First-principles data

r²SCAN+rVV10 run on Ti0.69Nb0.19Hf0.12O2.095 glass (remark: a learned potential made the glass; this method failed its lab check; its conductivities tend to be low) finished: kAF (T = 100 K) = 0.464 W/m-K, kAF (T = 150 K) = 0.678 W/m-K, kAF (T = 200 K) = 0.836 W/m-K, kAF (T = 250 K) = 0.951 W/m-K, kAF (T = 400 K) = 1.14 W/m-K, kAF (T = 500 K) = 1.20 W/m-K